Calculated properties

Task: estimate the r²SCAN result for ordered Rb0.25Li0.75CdF3 (space group Im-3).
Answer: E above hull 72 meV per atom, cohesive energy 3.70 eV/atom and ρ_calc 4.83 g cm⁻³

Q: What does HSE06 + spin-orbit coupling give for rock-salt zinc selenide?
A: The intrinsic electron or hole concentration at 300 K is 1.7e+20 per cm³, the intrinsic electron or hole concentration at 600 K is 2.3e+20 per cm³ and the intrinsic electron or hole concentration at 900 K is 3e+20 per cm³.

Q: What does r²SCAN+rVV10 give for ZnAl2Se4 (space group I-4)?
A: The shallow-donor binding energy in the hydrogenic effective-mass approximation is 51.6 meV, the hydrogenic donor radius is 16.7 Å and the static permittivity εs in the screened Coulomb potential of a point charge is 8.3.

Q: What does r²SCAN give for NbPdAl (space group Cmcm)?
A: The electric field gradient Vzz at Nb is 5.06 ×10²¹ V/m², the EFG asymmetry parameter η at the Nb site is 0.25, the absolute value of eQV_zz/h at the niobium nucleus is 39.2 MHz, the highest Nb NQR frequency is 6.49 MHz, the electric field gradient Vzz at Pd is 6.41 ×10²¹ V/m² and the EFG asymmetry parameter η at the Pd site is 0.77.

Task: estimate the r²SCAN+rVV10 result for VN(100) with an Au(100) overlayer.
Answer: work of separation 1.49 J m⁻², d_min (film–substrate) 2.76 Å and contact potential difference (CPD) 1.36 eV

Q: What does r²SCAN+rVV10 give for GeBrCl (space group P-1)?
A: The electron effective mass at 17° from [1−10] is 0.37 m_0, the electron effective mass at 13° from [110] is 2.0 m_0 and the effective electron mass at 11° to the c direction is 3.9 m_0.

Q: What does r²SCAN give for Ba2Au2Zn15 (space group R-3m)?
A: The average Bader charge of Ba is 1.14 e, the average Bader charge of Au is -0.76 e and the average Bader charge of Zn is -0.05 e.

Q: What does PBEsol give for NbV2Mo3 (space group C2/m)?
A: The Debye temperature from elastic wave velocities is 404.5 K.